compound  space group  functional  remark  result
trigonal In<sub>2</sub>GaSb<sub>3</sub>  P3m1  PBE+D3(BJ)  -  unit cell volume (6 atoms) 196.8 Å³
orthorhombic CoRu  Cmcm  PBEsol  -  cell volume V (Z = 4) 93.43 Å³
Li2CeI6  P-31m, no. 162  r²SCAN+rVV10  -  unit-cell volume (Z = 1) 323.8 Å³
rhombohedral AgCuAl<sub>2</sub>  R3m  optB86b-vdW  -  volume of the unit cell (hexagonal axes) 181.7 Å³; number of formula units Z 3
cubic ordered W<sub>0.375</sub>Mo<sub>0.625</sub>  Im-3m  PET-OMat-S (machine-learned potential)  -  cell volume (16 atoms) 254.9 Å³
CdGa2SiAs4  I-42m  r²SCAN+rVV10  -  unit cell volume 369.6 Å³; number of formula units Z 2
monoclinic Mo<sub>2</sub>GaC  C2/m  r2SCAN  -  volume of the unit cell 213.4 Å³; number of formula units Z 4; volume per atom 13.34 Å³
tetragonal BaCu<sub>3</sub>H<sub>5</sub>  I4/mcm  r2SCAN  -  unit cell volume (36 atoms) 450.4 Å³
cubic Y<sub>5</sub>Th<sub>3</sub>Rh<sub>8</sub>  Pm-3m  r²SCAN+rVV10  -  unit cell volume 332.8 Å³; number of atoms in the cell 16
Y3LuAl2O9  P31m  MACE-MPA-0 (machine-learned potential)  -  unit cell volume (15 atoms) 193.3 Å³
Fe3GaIn2  P4/mmm  r2SCAN  doubtful: it relaxed to a cell whose proportions differ from the given one's by over 8%  unit-cell volume (6 atoms) 92.34 Å³
hexagonal tungsten disilicide  P6<sub>2</sub>22  PBEsol  -  unit cell volume 120.2 Å³; number of formula units Z 3; volume per atom 13.36 Å³